First-principles data

double perovskite Sm2NiMnO6 was studied in r2SCAN+U, where its Curie temperature excluding 4f moments equals 169 K, its TMF (4f moments excluded) equals 246 K, its Curie–Weiss temperature excluding 4f moments equals 231 K, its total magnon bandwidth W_mag equals 111 meV, its spin-wave stiffness coefficient equals 102 meV Å² and its exchange stiffness parameter equals 1.8 pJ/m.